DFT results

According to r²SCAN, PbSi4O9 (space group C2) has a unit cell volume (Z = 2) of 311.5 Å³ and a volume per atom of 11.12 Å³.

According to HSE, B5N3PAs (space group Imm2) has a volume of the conventional unit cell (20 atoms) of 164.5 Å³ and a volume per atom of 8.223 Å³.

At the MACE-MPA-0 (machine-learned potential) level, SnSi4 (space group R3m) shows a unit cell volume (hexagonal axes) of 698.3 Å³, a number of formula units Z of 6 and a volume per atom of 23.28 Å³.

According to r²SCAN+SOC, MoW2Nb (space group F-43m) has a unit cell volume (16 atoms) of 260.0 Å³.

At the PET-MAD-S 1.6 (machine-learned potential) level, ordered Sn0.25Ge1.75Pb (space group P3m1) shows a volume of the unit cell (12 atoms) of 361.7 Å³ and a volume per atom of 30.14 Å³.

According to r²SCAN+SOC, SrN2 (space group C2/c) has a unit-cell volume (12 atoms) of 183.0 Å³.

According to r²SCAN, Cd3MgS2Se2 (space group Fmm2) has a volume of the unit cell of 843.5 Å³ and a number of formula units Z of 4.

According to PET-MAD-S 1.6 (machine-learned potential), La2S3 (space group C2/m) has a unit-cell volume (Z = 4) of 626.6 Å³ and a volume per atom of 31.33 Å³.

At the GGA-PBEsol level, PbSi2C2Sn (space group P3m1) shows a unit cell volume of 103.7 Å³ and a number of atoms in the cell of 6.

According to HSE, Zn3CdGe4N8 (space group P1) has a unit-cell volume of 188.9 Å³ and a number of formula units Z of 1.

At the r²SCAN+D4 level, 1T-SiTe2 (space group P-3m1) shows a volume of the conventional unit cell (Z = 1) of 84.30 Å³.

At the MACE-MPA-0 (machine-learned potential) level, GaNi2Pt (space group I-4m2) shows a volume of the unit cell of 102.4 Å³, a number of atoms in the cell of 8 and a volume per atom of 12.80 Å³.

At the r²SCAN level, Sn4Ni2Pd (space group C2/m) shows a volume of the unit cell of 262.2 Å³, a number of formula units Z of 2 and a volume per atom of 18.73 Å³.

According to PET-OMat-S (machine-learned potential), GaMo2C (space group C2/m) has a volume of the unit cell of 108.8 Å³ and a number of formula units Z of 2.

At the r²SCAN+rVV10 level, W2BeS7 (space group C2) shows a unit cell volume of 545.0 Å³, a number of atoms in the cell of 20 and a volume per atom of 27.25 Å³.

According to optB86b-vdW, Mg2AgAu4 (space group I4/mmm) has a volume of the conventional unit cell (Z = 2) of 262.7 Å³.